Al3AsSb2 (space group Imm2), under 3 GPa pressure by PET-OMat-S (machine-learned potential) → mean phonon thermal conductivity κph at a temperature of 300 K 31.95 W/(m·K), direction-averaged lattice contribution to the thermal conductivity at 300 K with every element isotopically pure 32.46 W/(m·K)
zinc-blende cadmium sulfide (space group F-43m) by PBEsol → mean phonon thermal conductivity κph at a temperature of 300 K 15.65 W/(m·K), direction-averaged lattice contribution to the thermal conductivity at 300 K with every element isotopically pure 16.53 W/(m·K); vs experiment: CdS (wurtzite, P63mc): thermal conductivity = 0.16 W/(cm K) (298 K)